Calculated properties

- Nb6Mg4O19 (I23, cubic): r2SCAN+rVV10 formation energy from the elements -2.83 eV/atom